Calculated properties

When Sr$_{2}$NbTiO$_{6}$ [#123] is calculated with GGA-PBE, the unit cell volume (Z = 1) is 128.6 Å³.

We ran r²SCAN on La$_{5}$MgAl$_{3}$ [#193] and found that its conventional cell volume is 533.5 Å³, its number of formula units Z is 2 and its volume per atom is 29.64 Å³.

When TaVO$_{4}$ [#47] is calculated with r²SCAN, the unit cell volume (12 atoms) is 133.4 Å³.

We ran r²SCAN+rVV10 on La$_{5}$HgTe$_{4}$ [#87] and found that its unit-cell volume (20 atoms) is 672.2 Å³ and its volume per atom is 33.61 Å³.

When 3R-MoSSe [#160] is calculated with GFN1-xTB (tight binding) (remark: doubtful: it relaxed to a cell whose proportions differ from the given one's by over 8%), the cell volume V (hexagonal axes, 9 atoms) is 167.7 Å³.

When SrAg$_{4}$Sb$_{2}$ [#166] is calculated with vdW-DF-cx, the cell volume V (hexagonal axes, 21 atoms) is 474.6 Å³.

We ran r²SCAN on LiLuF$_{4}$ [#141] and found that its volume of the unit cell (Z = 4) is 302.4 Å³ and its volume per atom is 12.60 Å³.

We ran r²SCAN on TiMoN [P3m1] and found that its volume of the conventional unit cell is 36.44 Å³ and its number of atoms in the cell is 3.